crystal & space group & functional & result \\
\hline
C$_6$H$_5$O$_3$PSn & No. 9 & r²SCAN+rVV10 & m$_h$* (7° from c) 3.9 m₀; hole effective mass at 7° from the normal to the bc plane 7.0 m₀ \\
Li$_5$GaO$_4$ & No. 59 & r2SCAN & hole effective mass along a 1.0 m₀; m$_h$* (∥ c) 4.1 m₀; m*$_h$,b 8.2 m₀ \\
LaMnSbO & No. 129 & r2SCAN & m$_h$ (∥ ab) 0.37 m₀; m$_h$* (∥ c) 10 m₀ \\
rhombohedral USc$_{3}$Tl$_{3}$Se$_{8}$ & No. 166 & r²SCAN+rVV10 & m$_h$ (∥ ab) 1.5 m₀; m$_h$* (∥ c) 0.92 m₀ \\
Rb$_2$Zn$_3$Se$_4$ & No. 72 & r²SCAN+rVV10 & hole effective mass along a 1.6 m₀; m$_h$* (∥ c) 1.7 m₀; m*$_h$,b 1.8 m₀ \\
rhombohedral UPb$_{2}$SrS$_{6}$ & No. 146 & r²SCAN+rVV10 & m$_h$ (∥ ab) 2.5 m₀; m$_h$* (∥ c) 11 m₀ \\
NaLaPo$_2$ & No. 166 & r²SCAN+rVV10 & m$_h$ (∥ ab) 1.5 m₀; m$_h$* (∥ c) 0.46 m₀ \\
MgCo2SbO6 & R3 & r²SCAN+U & m$_h$ (∥ ab) 3.8 m₀; m$_h$* (∥ c) 2.9 m₀ \\